Task: estimate the DFT (r2SCAN) result for AgSc5S8 in F-43m (remark: signs depend on the cell's orientation).
Answer: ions' part of the Pockels coefficient (r41) 0.74 pm/V

Task: estimate the r²SCAN and r²SCAN+rVV10 result for ordered Mg0.5Zn0.5Se in Cm (remark: signs depend on the cell's orientation).
Answer: ions' part of the Pockels coefficient (r11) 0.08 pm/V, ions' part of the Pockels coefficient (r23) 0.06 pm/V, ions' part of the Pockels coefficient (r42) -0.18 pm/V, ions' part of the Pockels coefficient (r31) -0.09 pm/V, ions' part of the Pockels coefficient (r53) -0.09 pm/V and ions' part of the Pockels coefficient (r21) 0.04 pm/V

Task: estimate the DFT (r2SCAN) result for CaGa2Sb2O7 in R32 (remark: signs depend on the cell's orientation).
Answer: ions' part of the Pockels coefficient (r11) 2.29 pm/V and ions' part of the Pockels coefficient (r41) 0.75 pm/V

Task: estimate the r²SCAN and r²SCAN+rVV10 result for Mg3TeSe2 in Cc (remark: signs depend on the cell's orientation).
Answer: ions' part of the Pockels coefficient (r33) -0.64 pm/V, ions' part of the Pockels coefficient (r11) 0.46 pm/V, ions' part of the Pockels coefficient (r62) -0.51 pm/V, ions' part of the Pockels coefficient (r21) -0.52 pm/V, ions' part of the Pockels coefficient (r42) 0.32 pm/V and ions' part of the Pockels coefficient (r51) 0.34 pm/V